Q: What does r2SCAN+U give for CrGeIrO6 (space group P42nm, #102)?
A: The mean Bader charge (Cr) is 1.98 e, the mean Bader charge (Ge) is 2.55 e, the mean Bader charge (Ir) is 2.06 e and the mean Bader charge (O) is -1.10 e.

Q: What does r²SCAN give for Co2Rh2Pt (space group C2/m)?
A: The magnetisation is 1.08 T and the spin polarisation at Fermi level is -31 %.